1. AlBi₂CoO₆ in No. 146: r2SCAN volume of the unit cell (hexagonal axes) 331.2 Å³, number of formula units Z 3
2. ReSSe in P-6m2: PBE+D3(BJ) unit cell volume (Z = 2) 107.7 Å³